Simulation summary

We ran DFT (r2SCAN) on Rh<sub>2</sub>MnGa [Fm-3m] and found that its magnetic moment is 0.00 μB per formula unit.
When wurtzite ZnSe [P63mc] is calculated with r²SCANh, the magnetic moment is 0.00 μB per formula unit.
We ran DFT (r2SCAN) on YIrC<sub>2</sub> [P4/nmm] and found that its magnetic moment is 0.00 μB per formula unit.
When YCu<sub>5</sub>S<sub>4</sub> [Cc] is calculated with r²SCAN+rVV10, the magnetic moment is 0.00 μB per formula unit.
We ran r²SCAN+rVV10 on Al<sub>2</sub>Sn<sub>2</sub>O<sub>7</sub> [C2/c] and found that its magnetic moment is 0.00 μB per formula unit.
When MnInAl<sub>2</sub> [I4/mmm] is calculated with DFT (r2SCAN) (remark: other calculations of this phase find no net moment), the magnetic moment is 3.17 μB per formula unit.
When Fe<sub>5</sub>Co<sub>4</sub>Pt [P4/mmm] is calculated with DFT-PBEsol (remark: another spin order may be lower), the magnetic moment is 20.85 μB per formula unit.
When RbScO2 [R-3m] is calculated with DFT (r2SCAN), the magnetic moment is 0.00 μB per formula unit.
We ran r²SCAN+rVV10 on LiPbPuCl<sub>6</sub> [P-31c] and found that its magnetic moment is 5.00 μB per formula unit.
When K3LiS2 [R32] is calculated with r²SCAN+rVV10, the magnetic moment is 0.00 μB per formula unit.
We ran r²SCAN+rVV10 on Si<sub>2</sub>TeS [Pm] and found that its magnetic moment is 0.00 μB per formula unit.
When LiGdHfO<sub>4</sub> [P2<sub>1</sub>/m] is calculated with DFT (r2SCAN), the magnetic moment is 0.00 μB per formula unit.
We ran r²SCAN+rVV10 on TaNb2Te [P4/nmm] and found that its magnetic moment is 0.00 μB per formula unit.
We ran DFT (r2SCAN) on Ag<sub>2</sub>HgAuF<sub>8</sub> [P-1] and found that its magnetic moment is 1.00 μB per formula unit.
We ran r²SCAN+U on K<sub>2</sub>NaMnF<sub>6</sub> [I4/mmm] (remark: the magnetic order is undecided) and found that its magnetic moment is 4.0 μB per formula unit.
We ran HSEsol on Cs<sub>2</sub>SrMnI<sub>4</sub>Br<sub>2</sub> [I4/mmm] (remark: another spin order may be lower) and found that its magnetic moment is 5.0 μB per formula unit.
When Pb<sub>4</sub>MgSeS<sub>4</sub> [I4/m] is calculated with r²SCAN+rVV10, the magnetic moment is 0.00 μB per formula unit.
We ran DFT (r2SCAN) on CsNa<sub>2</sub>LuF<sub>6</sub> [P2<sub>1</sub>] and found that its magnetic moment is 0.00 μB per formula unit.
We ran SCAN on LaSb<sub>2</sub>FeO<sub>6</sub> [R3] (remark: another spin order may be lower) and found that its magnetic moment is 5.0 μB per formula unit.
We ran HSEsol on FeCo<sub>4</sub>Pt<sub>6</sub>Ni [Pmm2] (remark: another spin order may be lower) and found that its magnetic moment is 15.09 μB per formula unit.
When Zn<sub>2</sub>Sn<sub>2</sub>SbP<sub>3</sub> [R3m] is calculated with DFT (r2SCAN), the magnetic moment is 0.00 μB per formula unit.
We ran DFT (r2SCAN) on HfCoBC [P4/nmm] (remark: the magnetic order is undecided) and found that its magnetic moment is 0.10 μB per formula unit.
When Tl2Sn2TaO5 [P2/c] is calculated with DFT (r2SCAN), the magnetic moment is 0.00 μB per formula unit.
When MnTa<sub>4</sub>S<sub>8</sub> [P6<sub>3</sub>/mmc] is calculated with r²SCAN+rVV10, the magnetic moment is 3.91 μB per formula unit.
When low-temperature 4H-SrMnO<sub>3</sub> is calculated with HSE03 (remark: not the ground state), the magnetic moment is 3.0 μB per formula unit.
When NaCo2OsO6 [Fdd2] is calculated with r²SCAN+U, the magnetic moment is 1.0 μB per formula unit.
We ran DFT (r2SCAN) on SrZn<sub>3</sub>O<sub>4</sub> [P3<sub>1</sub>21] and found that its magnetic moment is 0.00 μB per formula unit.
We ran r²SCAN+U on GaMoO<sub>4</sub> [I4<sub>1</sub>md] and found that its magnetic moment is 0.00 μB per formula unit.
We ran vdW-DF-cx on Y<sub>2</sub>N [P-3m1] and found that its magnetic moment is 0.00 μB per formula unit.
When SrYSnSb<sub>3</sub> [R-3m] is calculated with DFT (r2SCAN), the magnetic moment is 0.00 μB per formula unit.
We ran r²SCAN+rVV10 on BaB<sub>2</sub>S [P4/mmm] and found that its magnetic moment is 0.00 μB per formula unit.
When YZrTaO<sub>6</sub> [P312] is calculated with PBE0, the magnetic moment is 0.00 μB per formula unit.